Computed values

According to r2SCAN+rVV10, Ag2CoGe2Te5 (P21) has a conventional cell volume of 508.8 Å³ and a number of atoms in the cell of 20.
According to GGA-PBEsol, NaLiS (P4/nmm) has a volume of the unit cell (Z = 2) of 103.4 Å³ and a volume per atom of 17.23 Å³.
At the PET-OMAD-S (machine-learned potential) level, ZnBeCd₂S₃Se (Pm, No. 6) shows a unit cell volume (Z = 1) of 169.0 Å³.
At the HSE level, CoNiW2P4 (P-3m1) shows a cell volume (8 atoms) of 104.4 Å³ and a volume per atom of 13.05 Å³.
At the rVV10 level, tungsten ditelluride (Pa3̄, No. 205) shows a conventional cell volume of 310.3 Å³, a number of formula units Z of 4 and a volume per atom of 25.86 Å³.
According to HSE, Ga₂In₂BAs₅ (Cm, No. 8) has a volume of the unit cell of 454.3 Å³ and a number of atoms in the cell of 20.
According to revPBE, zinc-blende CdS (F-43m) has a volume of the conventional unit cell (Z = 4) of 213.0 Å³.
At the r2SCAN+D4 level, CH6F6N3Bi (R-3m) shows a volume of the unit cell (hexagonal axes, Z = 6) of 1048 Å³ and a volume per atom of 10.28 Å³.
At the GGA-PBE level, VHf₄CN₄ (R3m, No. 160) shows a unit cell volume (hexagonal axes, Z = 3) of 338.7 Å³ and a volume per atom of 11.29 Å³.
At the GGA-PBEsol level, InHfSeS (R3m, No. 160) shows a unit-cell volume (hexagonal axes, Z = 3) of 273.9 Å³.
At the SCAN level, BiRhS (P2₁3, No. 198) shows a unit cell volume of 233.6 Å³ and a number of formula units Z of 4.
At the PET-OMat-S+D3(BJ) (machine-learned potential) level, Zr₂Hf₃S₉Se (Cm, No. 8) shows a unit-cell volume of 658.5 Å³ and a number of atoms in the cell of 30.
According to PET-MAD-S 1.6 (machine-learned potential), Al8AsP3Bi4 (R3m) has a unit-cell volume (hexagonal axes) of 1262 Å³ and a number of formula units Z of 3.
At the r²SCAN level, IrSiSe (P2₁/c, No. 14) shows a unit cell volume (12 atoms) of 208.2 Å³ and a volume per atom of 17.35 Å³.
At the r²SCAN level, Sc₂PdO₄ (P2₁/c, No. 14) shows a volume of the conventional unit cell of 162.1 Å³, a number of atoms in the cell of 14 and a volume per atom of 11.58 Å³.
According to HSE12s, Ru₃Ag₂Co₃ (P3m1, No. 156) (remark: not the ground state; doubtful) has a volume of the conventional unit cell of 118.4 Å³, a number of atoms in the cell of 8 and a volume per atom of 14.80 Å³.